1. monoclinic RuGa₂OS₂ (Cm, No. 8): r²SCAN+rVV10 cell volume 201.6 Å³, number of formula units Z 2
2. alpha-magnesium sesquicarbide: HSE06 cell volume 125.2 Å³, number of formula units Z 2